Computed values

We ran r²SCAN on Cd₅Rh₂ (Pbam) and found that its formation energy from the elements is -0.20 eV/atom.
We ran r2SCAN+rVV10 on InP(100) with a K₂HgO₂(001) overlayer and found that its separation work is 0.534 J m-2, its shortest interfacial contact distance is 2.07 Å and its potential step due to the interface dipole is -2.33 eV.
When CsFePO₄·6H₂O (P1) is calculated with r2SCAN+U, the NN H–O separation is 0.99 Å, the NN P–O separation is 1.55 Å, the NN Fe–O separation is 2.12 Å and the NN Cs–O separation is 3.22 Å.
We ran HSE on AgAuO₄Pt (P2/m) (temperature: 300) and found that its largest eigenvalue of the κ_l tensor at 300 K (HSE06 + BTE) is 104.98 W/(m K), its average lattice thermal conductivity without isotope scattering at 300 K from the Boltzmann transport equation using HSE06 is 54.03 W/(m K), its four-phonon scattering fraction for heat-carrying phonons at 300 K (BTE, HSE06) is 10.0 %, its phonon MFP at 50% of cumulative κ_L at 300 K from the HSE06 Boltzmann transport equation is 125.5 nm, its lattice thermal conductivity κ_a at 300 K (Boltzmann transport, HSE06 hybrid functional) is 34.14 W/(m K) and its lattice thermal conductivity κ_b at 300 K from HSE06 BTE calculations is 104.98 W/(m K).
When C₄H₅ON₂Br (P-1) is calculated with r2SCAN+rVV10, the formation energy from the elements is -0.10 eV/atom.
We ran r²SCAN on CuGe₄Hf₄ (C2/m) and found that its average Bader volume per Hf atom is 15.2 Å3, its average Bader volume per Cu atom is 14.4 Å3 and its average Bader volume per Ge atom is 20.3 Å3.
We ran r²SCAN on Ag₄BaMg₆ (P-6m2) and found that its bulk resistivity at room temperature is 23.0 μΩ·cm.
When a-SiO₂–Al₂O₃–GeO₂–ZrO₂ (61.2 mol% SiO₂, 9.3 mol% Al₂O₃, 17.5 mol% GeO₂, 12 mol% ZrO₂) is calculated with r2SCAN+rVV10 (remark: a learned potential made the glass; this method failed its lab check; its conductivities tend to be low), the κ_AF(100 K) is 0.423 W/(m K), the κ_AF(150 K) is 0.572 W/(m K), the κ_AF(200 K) is 0.672 W/(m K), the κ_AF(250 K) is 0.744 W/(m K), the κ_AF(400 K) is 0.872 W/(m K) and the κ_AF(500 K) is 0.918 W/(m K).
We ran r²SCAN on Ga₂MnO₈Pu (Cmmm) and found that its electron effective mass m* is 1.80 m0.
We ran r²SCAN on HfNb₅ (Cmmm) and found that its DOS at E_F is 1.35 per eV per atom.
We ran r²SCAN on La₃N₆NbY₂ (C2/m) and found that its electric field gradient V_zz at Y is 3.60 ×10²¹ V/m², its quadrupole asymmetry parameter for yttrium is 0.19, its electric field gradient V_zz at Nb is 2.91 ×10²¹ V/m², its quadrupole asymmetry parameter for niobium is 0.47, its magnitude of the Nb quadrupole coupling constant is 22.5 MHz and its highest-frequency Nb NQR line is 3.68 MHz.
We ran WC on Ag2Ga2STe3 (C2) and found that its lowest Γ-point phonon frequency excluding acoustic modes (imaginary reported as negative) is 24.36 cm-1.
When a (110)-oriented film of AgAuCaSr (about 8 Å thick, with Zn for the outermost Ag) is calculated with rev-vdW-DF2, the density of electronic states g(E) within roughly 0.2 eV on either side of the Fermi level is 0.843 states/eV per atom.
When Ti₃W (Pm-3n) is calculated with PBEsol+DMFT, the largest local d moment surviving at long times in the paramagnet is 0.258 μ_B, the largest instantaneous d-shell magnetic moment is 1.645 μ_B and the m*/m_band is 1.191.
When Ni2Cu3Zn4 (C2/m) is calculated with r²SCAN, the unscreened Drude plasma energy is 6.79 eV, the minimum unscreened plasma energy over polarizations is 5.84 eV, the energy of the lowest plasmon mode is 11.98 eV, the plasmonic quality factor −ε_1/ε_2 at 633 nm is 0.77, the fraction of incident sunlight absorbed by an opaque specimen is 29 % and the luminous transmittance T_lum for a 10 nm thin film is 34 %.
When BaNiN (P4/mmm) is calculated with r²SCAN, the small-sphere absorption in water over the 400–700 nm range is 27 μm²/μm³ and the small-sphere absorption in water over the 700–1350 nm range is 6.9 μm²/μm³.
We ran r2SCAN+rVV10 and HSE06 on Br₆Eu₄O (P6₃mc) and found that its static dielectric constant ε_0 is 8.5.
When the (101) surface of Ta2Ge (Pnma) is calculated with r²SCAN, the γ_surf is 2.25 J m-2.
When Hf₂Se₃Te₃Ti (P3m1) is calculated with v2-sregTM, the density of electronic states g(E) within roughly 0.2 eV on either side of the Fermi level is 0.253 states/eV per atom.
When NaNbS2 (P-6m2) (-3% biaxial strain in the (0001) plane) is calculated with r²SCAN, the computed minimum vertical band gap is 1.740 eV.
When Ca5Al2Sb6 (Pbam) is calculated with r²SCAN, the temperature coefficient of the conduction band edge at 300 K (fixed lattice) is -0.16 meV/K, the conduction band edge shift due to zero-point motion in a fixed cell is -31 meV and the conduction band edge shift at 300 K (fixed lattice) is -62 meV.
We ran r²SCAN on AsNiSm (P-6m2) and found that its imaginary dielectric function ε_2 (interband only) at 3 eV is 6.6 and its imaginary dielectric function ε_2 (interband only) at 5 eV is 8.5.
When BaGa2B2O7 (Cmcm) is calculated with r²SCAN, the r.m.s. amplitude of vibration of barium parallel to the a axis at 298 K is 0.099 Å, the √⟨u_b²⟩ of Ba at 298 K is 0.075 Å, the u_rms,∥c(Ba, 298 K) is 0.100 Å, the r.m.s. amplitude of vibration of gallium parallel to the a axis at 298 K is 0.072 Å, the √⟨u_b²⟩ of Ga at 298 K is 0.079 Å and the u_rms,∥c(Ga, 298 K) is 0.087 Å.
When Co₂Ga₂LaY (P-3m1) is calculated with r²SCAN, the worst-axis ρ_0λ is 23.3 ×10⁻¹⁶ Ω m².